{"formula": "Ca2PtZn3Ga4", "sg": "P-4m2", "xc": "r²SCAN", "R(450 nm) [%]": 52, "R(550 nm) [%]": 61, "R(633 nm) [%]": 72, "R(650 nm) [%]": 73}
{"formula": "SrCaAu2Al2", "sg": "P-3m1", "xc": "r²SCAN", "R(450 nm) [%]": 60, "R(550 nm) [%]": 66, "R(633 nm) [%]": 71, "R(650 nm) [%]": 71}
{"formula": "La5YS6", "sg": "C2/m", "xc": "r²SCAN", "R(450 nm) [%]": 25, "R(550 nm) [%]": 28, "R(633 nm) [%]": 64, "R(650 nm) [%]": 68}
{"formula": "LaCrC", "sg": "P4/nmm", "xc": "r2SCAN+rVV10", "R(450 nm) [%]": 40, "R(550 nm) [%]": 48, "R(633 nm) [%]": 47, "R(650 nm) [%]": 46}
{"formula": "Ni5B2P", "sg": "I4/mcm", "xc": "r²SCAN", "R(450 nm) [%]": 41, "R(550 nm) [%]": 49, "R(633 nm) [%]": 54, "R(650 nm) [%]": 55}
{"formula": "MnRu2Ir5", "sg": "I4/mmm", "xc": "r²SCAN", "R(450 nm) [%]": 71, "R(550 nm) [%]": 72, "R(633 nm) [%]": 73, "R(650 nm) [%]": 73}
{"formula": "LuRuB4", "sg": "Pbam", "xc": "r²SCAN", "R(450 nm) [%]": 45, "R(550 nm) [%]": 42, "R(633 nm) [%]": 43, "R(650 nm) [%]": 44}
{"formula": "Zr4PtC2", "sg": "Cmcm", "xc": "r²SCAN", "R(450 nm) [%]": 36, "R(550 nm) [%]": 45, "R(633 nm) [%]": 49, "R(650 nm) [%]": 50}